Simulation summary

ZrWCoSi2 in I-4m2; GGA-PBEsol; DOS near EF (about ±0.2 eV): 0.868 states/eV per atom; spin polarization near the Fermi level: -32.31 %; largest atomic spin magnetic moment: 0.838 μ_B
defect chalcopyrite mercury gallium telluride; r²SCAN+rVV10; mean energy of the filled tellurium 5s states measured from the valence band edge: -10.93 eV; number of electrons in occupied 5p states per Te atom: 4.4; mean energy of the filled tellurium 5p states measured from the valence band edge: -2.37 eV